Simulation summary

Calculations on potassium iron(III) pyrophosphate [P2₁/c] with r²SCAN+U yield a largest atomic moment of 4.06 μB, a magnetisation of 0.00 T and a lead of parallel spins over the best other order of -13 meV per magnetic atom.